Sr2MnSnO6 in P4/mmm; r2SCAN+U shifted to the HSE06 gap; zero-frequency electronic refractive index: 2.27; clamped-ion dielectric permittivity ε(∞): 5.13; n at 589 nm: 2.60; long-wavelength refractive-index anisotropy: 0.124; birefringence value (Δn) at λ = 589 nm: 0.439; direct absorption onset at α = 1 μm⁻¹: 2.24 eV
monoclinic Ba4PtP in P2/m; DFT (PBEsol); enthalpy of formation: -0.69 eV per atom
hexagonal Y3Pt2Zn3 in P-62m; r2SCAN meta-GGA; 4d-projected local density of states at the Fermi level per eV per yttrium atom: 0.95; 5d-projected local density of states at the Fermi level per eV per platinum atom: 0.15; 3d-projected local density of states at the Fermi level per eV per zinc atom: 0.006
monoclinic WNiRu in P21/m; r2SCAN meta-GGA; volume per atom: 13.2 Å^3/atom
orthorhombic Na2TlCdF8 in Pmmm; r2SCAN meta-GGA; worst-axis resistivity scaling figure of merit ρ0 × λ: 94.0 ×10⁻¹⁶ Ω m²; current spin polarisation P: -100 %
PtPdNi2Si2 in P4mm, -1.6% uniaxial strain along [001]; DFT (PBEsol); volume per atom: 12.4 Å^3/atom
Sc2CuGa3 in P3m1; PET-OMAD-S (machine-learned potential); bulk modulus B0: 88 GPa
hexagonal MnMoSe4 in P-6m2; r2SCAN+rVV10 shifted to the HSE06 gap; no(589 nm): 4.54; RI at 589 nm (along c): 3.68
tetragonal Rb4CdV5O15Cl in P4; r2SCAN meta-GGA; k²_max (thickness-shear mode): 10.4 %; largest thin-film piezoelectric coefficient e31,f: 0.51 C m⁻²; highest piezoelectric harvester figure of merit: 3.8 GPa
a-Si17.2Na13.4Al11.3O58.1; r2SCAN+rVV10 (remark: a learned potential made the glass; this method failed its lab check; its conductivities tend to be low); Allen-Feldman thermal conductivity at 600 K: 0.965 W/mK
tetragonal Ti3HfCN3 in P4/mmm; PET-OMat-S (machine-learned potential); lowest zone-center optical phonon frequency (negative if imaginary): 188.9 cm^-1
tetragonal CrTe in P4/nmm, double counting: fixed, kelvin: 600; r2SCAN+DMFT at 600 K with a fixed double counting, paramagnetic; energy gap from paramagnetic DMFT: 0.0 eV; largest screened local moment along one axis from paramagnetic DMFT: 3.44 μ_B; maximum DMFT instantaneous local moment √⟨m_z²⟩: 3.72 μ_B [measured: CrTe (B8_1 (NiAs type), P63/mmc): band gap = 0 eV (metallic, no gap)]